Within HSE06, MgBe3Po4 in P-43m is found to have a cell volume (Z = 1) of 222.0 Å³. Within MACE-MPA-0 (machine-learned potential), Ta3NbO10 in Pm is found to have a cell volume of 244.5 Å³ and a number of atoms in the cell of 14. Within PBEsol, MgCdS2 in Pmmn is found to have a cell volume of 149.2 Å³, a number of formula units Z of 2 and a volume per atom of 18.64 Å³. B2 ScAg in Pm-3m was studied in SevenNet-0 (machine-learned potential), where its cell volume equals 40.90 Å³ and its number of formula units Z equals 1. MgI2 in P42/nmc was studied in r2SCAN+D3(BJ), where its cell volume equals 241.0 Å³, its number of formula units Z equals 2 and its volume per atom equals 40.17 Å³. B2 RuAl in Pm-3m was studied in r2SCAN, where its cell volume (2 atoms) equals 26.50 Å³. Within LDA, MgAuCu2 in I4/mmm is found to have a cell volume (8 atoms) of 109.8 Å³. LuHgOS in Cmme was studied in HSE06, where its cell volume equals 302.9 Å³, its number of formula units Z equals 4 and its volume per atom equals 18.93 Å³. Within PBEsol, WMoN2 in Pmm2 is found to have a cell volume of 40.20 Å³ and a number of formula units Z of 1. Within BLYP, CaTaO2N in Pmc2_1 is found to have a cell volume of 258.4 Å³ and a number of formula units Z of 4. Pd2PoTe in P-6m2 was studied in PBEsol, where its cell volume (Z = 1) equals 87.56 Å³ and its volume per atom equals 21.89 Å³. Sn2Si in P3m1 was studied in GFN1-xTB (tight binding), where its cell volume (12 atoms) equals 357.1 Å³. Cs2BaMg2S4 in C2/m was studied in r2SCAN+D3(BJ)-ATM, where its cell volume (Z = 2) equals 559.9 Å³. Within r2SCAN, BeZn2Se2Te in P3m1 is found to have a cell volume (Z = 2) of 272.8 Å³. Al5P3Bi2 in R3m was studied in r2SCAN, where its cell volume (hexagonal axes, Z = 3) equals 740.0 Å³. Mg2SeCl2 in P-3m1 was studied in LDA, where its cell volume (5 atoms) equals 103.6 Å³.